DFT results

We ran a learned potential, on slabs that it relaxed and DFT didn't on cesium bromide (Cs12Br13) (No. 12) and found that its Wulff-averaged surface energy from slabs optimized by a machine learning interatomic potential without DFT relaxation is 0.14 J/m^2, its area fraction of the dominant facet family in the Wulff shape (MLIP-relaxed slabs, no DFT relaxation) is 54 %, its flatness of the Wulff construction from slabs optimized with a machine-learned interatomic potential and not with DFT is 2.5, its elongation of the equilibrium crystal shape from slabs relaxed with a machine-learned potential rather than DFT is 1.05 and its ECS sphericity from MLFF-relaxed slabs without DFT relaxation is 0.79.